Simulation summary

When BaTeS2 (Imm2) is calculated with r2SCAN (remark: signs depend on the cell's orientation), the second-harmonic coefficient (d33) is -15.2 pm/V, the second-harmonic coefficient (d31) is 2.86 pm/V and the second-harmonic coefficient (d32) is -0.96 pm/V. We ran LDA on Cd2Sn2As2PSb (C2) and found that its volume is 27.8 Å³ per atom. When NaAgC2N2 (R-3m) is calculated with r2SCAN, the hole mass (harmonic mean over directions) is 2.040 m_e and the median energy of the optical transitions is 7.823 eV. When Na2PdH6 (Fm-3m) is calculated with r2SCAN+rVV10, the density is 2.81 g/cm³, the energy above competing phases is -7 meV/atom and the cohesive energy is 2.55 eV/atom. We ran the RPA on the spins' coupling (on r2SCAN+U's orbitals) on MnTcO3 (R3c) and found that its lead of parallel spins by the RPA is -148 meV per magnetic atom. We ran r2SCAN on Mn2Ru (Cmcm) and found that its mean Bader basin volume (Mn) is 11.6 Å³ and its mean Bader basin volume (Ru) is 18.1 Å³. We ran r2SCAN on RbFeNbS3 (P21/m) and found that its hole mass (along b) is 0.40 m_e and its hole mass (along c) is 0.75 m_e. When Ca2PtZn6 (P-3m1) is calculated with r2SCAN, the width of hyperbolic range is 0.00 eV and the mean interband ε2 from 800 to 2500 nm is 48. When C24H34N2O2Si2 (P-1) is calculated with r2SCAN+rVV10 shifted to the HSE06 gap, the refractive index at 589 nm (at 34° from a) is 1.57, the refractive index at 589 nm (at 5° from b) is 1.75 and the refractive index at 589 nm (at 16° from c) is 1.78. When amorphous 19Ga2O3–33.3SiO2–23.8WO3–23.8ZnO (mol%) is calculated with r2SCAN+rVV10 (remark: a learned potential made the glass), the harmonic heat capacity (500 K) is 0.550 J/(g K) and the harmonic heat capacity (600 K) is 0.575 J/(g K). When Si5C (P3m1) (+0.8% biaxial strain in the (0001) plane) is calculated with LDA, the volume is 16.5 Å³ per atom. We ran r2SCAN on Ca2CuP (P21/m) and found that its nearest neighbours (Cu–P) is 2.51 Å and its nearest neighbours (Ca–Cu) is 2.93 Å.